{"compound": "Li3RhPd", "space_group": "R-3m", "method": "r2SCAN", "conventional cell volume (hexagonal axes) [Å³]": 408.9, "number of formula units Z": 6}
{"compound": "F6HgPt", "space_group": "R-3", "method": "r2SCAN", "unit cell volume (hexagonal axes) [Å³]": 339.2, "number of formula units Z": 3}
{"compound": "NO2SrTa", "space_group": "Pmc21", "method": "r²SCAN+SOC", "unit cell volume [Å³]": 132.2, "number of atoms in the cell": 10}
{"compound": "Ca2SrZn3", "space_group": "P4/mmm", "method": "BLYP", "unit-cell volume [Å³]": 161.0, "number of formula units Z": 1}